DFT results

Formula	System	Functional	Work function φ [eV]
A15 Ta3Sb	(100) surface, top layer Ta2Sb, then Ta	r²SCAN	4.1